Simulation summary

Calculations on TiRe4N3 [P-6m2] with revTPSS yield a volume of the unit cell of 86.88 Å³, a number of atoms in the cell of 8 and a volume per atom of 10.86 Å³.